First-principles data

lithium iridium antimonide (Li2IrSb) (F-43m) / r²SCAN-L / volume of the conventional unit cell (16 atoms) 243.1 Å³